Q: What does DD-RSH-CAM with spin-orbit coupling give for HgZn3BeSe5 (space group P1)?
A: The computed band gap is 2.55 eV.

Task: estimate the r2SCAN+rVV10 result for K3LaU2S6 (space group C2/m).
Answer: effective density of valence states at 300 K 4.2e+20 per cm³, distance to the next valence band of its spin 0.00 eV and distance to the valence top of the other spin 2.76 eV

Q: What does r²SCAN give for Heusler Co2TaGa(110) (outermost layer Co2TaGa, subsurface Co2TaGa)?
A: The work function is 4.60 eV.

Q: What does r²SCAN give for LiMnH3 (space group Pmmn, no. 59)?
A: The net moment is 0.60 μB/atom.